r²SCAN with spin–orbit coupling gives conduction electrons in cubic O6Pb2ScTa a Seebeck coefficient at 300 K (doping 1e+18 per cm³) of -447 μV/K, a Seebeck coefficient at 300 K (doping 1e+19 per cm³) of -254 μV/K, a Seebeck coefficient at 300 K (doping 1e+20 per cm³) of -94 μV/K and a Seebeck coefficient at 300 K (doping 1e+21 per cm³) of -25 μV/K.
WC gives As4BeCdSi2 [I-4, #82] a hole mass (harmonic mean over directions) of 0.188 m_e.
HSE06 predicts that the hydrogen interstitial (H_i) in RbS2Sb [P-1, #2] has a transition level above valence band (+1/-1) of 1.69 eV and a transition level below conduction band (+1/-1) of 1.00 eV.
r2SCAN gives the barium zinc tin fluoride BaZnSnF6 [P3, #143] an elastic constant (C11) of 89.0 GPa, an elastic constant (C12) of 44.7 GPa, an elastic constant (C13) of 33.4 GPa, an elastic constant (C33) of 57.9 GPa, an elastic constant (C44) of 25.4 GPa and an elastic constant (C14) of 0.1 GPa.
r2SCAN predicts that Y2NiSi3 [Fmmm] has a volume of 18 Å³ per atom.
r2SCAN predicts that NbNiAs2 [Pnma] has a plasma frequency of 2.69 eV, a rms Fermi velocity of 3.42 ×10⁵ m/s, a resistivity times mean free path of 25.0 ×10⁻¹⁶ Ω m², a lowest plasma frequency of 2.36 eV, a highest plasma frequency of 2.87 eV and a resistivity times mean free path along best axis of 21.9 ×10⁻¹⁶ Ω m².
r2SCAN predicts that Ti2Nb5Ru intermetallic [Pbam, #55] has a states at the Fermi level per eV per atom of its element (Ti 3d) of 1.49, a states at the Fermi level per eV per atom of its element (Nb 4d) of 0.96 and a states at the Fermi level per eV per atom of its element (Ru 4d) of 0.38.
r2SCAN predicts that CrMnPt2 intermetallic [Pmmm, #47] has an elastic constant (C11) of 342 GPa, an elastic constant (C12) of 141 GPa, an elastic constant (C13) of 69.2 GPa, an elastic constant (C22) of 299 GPa, an elastic constant (C23) of 141 GPa and an elastic constant (C33) of 345 GPa.
r²SCAN with spin–orbit coupling predicts that holes in Cu2ZnSnSe4 [I-42m] (remark: The undoped crystal's own electrons and holes change the coefficient by 10 μV/K or more up to 10¹⁹ per cm³ at 300 K, up to 10²⁰ at 600 K and up to 10²⁰ at 900 K, and the second set's often at heavier doping and lower temperature too. Those values, of which some even have their sign reversed, hang on the gap, and on giving electrons and holes the same relaxation time. r2SCAN usually makes a gap too narrow. HSE06 gives these bands a gap of 0.57 eV) has a Seebeck coefficient at 900 K (doping 1e+18 per cm³) of -55 μV/K, a Seebeck coefficient at 900 K (doping 1e+19 per cm³) of -32 μV/K, a Seebeck coefficient at 900 K (doping 1e+20 per cm³) of 164 μV/K and a Seebeck coefficient at 900 K (doping 1e+21 per cm³) of 151 μV/K.
r2SCAN predicts that the palladium gallium germanide Pd14GaGe [Amm2, #38] has a mean Bader charge (Pd) of -0.09 e, a mean Bader charge (Ga) of 0.73 e and a mean Bader charge (Ge) of 0.54 e.
HSE06 gives a (010) slab of mercury zinc sulfide HgZnS2 [Cm, #8] (top layer HgZnS2, then HgZnS2, from the bulk band edges) a surface electron affinity of 4.8 eV.
r2SCAN gives TaNbPdPt [P4mm] a colour CIELAB (L*) of 79, a colour CIELAB (a*) of -2, a colour CIELAB (b*) of 1 and a colour CIELAB (C*) of 3.
r²SCAN+U gives the iron oxide Fe3O5 [C2/c, #15] a shear modulus of 78 GPa and a Young's modulus of 204 GPa.
r²SCAN+U gives Ca3Mn(SO4)2(OH)6·3H2O [P63/mmc, #194] a gap slope with pressure of 67.3 meV/GPa, a calculated gap slope with log volume of -3.73 eV, a calculated least direct gap slope with log volume of -3.79 eV, a log moment slope with log volume of 0.13 and a hydrostatic bulk modulus of 55.4 GPa.
r2SCAN gives the manganese cobalt silicide Mn3CoSi [P213, #198] (remark: the magnetic order is undecided) a largest atomic moment of 3.56 μB, a magnetisation of 0.64 T, a size of the spin polarisation at Fermi level of 27 % and a lead of parallel spins over the best other order of -60 meV per magnetic atom.
r2SCAN gives Ta2Pt3S8 [Pbam] an elastic constant (C44) of 12.9 GPa, an elastic constant (C55) of 19.0 GPa and an elastic constant (C66) of 36.5 GPa.